Simulation summary

| formula | method | remark | high-frequency relative permittivity ε∞ of the film normal to the interface |
|---|---|---|---|
| Pmc21 ScAlN2(010) on Fm-3m Rh(100) | r²SCAN+rVV10 | this method missed its lab check | 5.24 |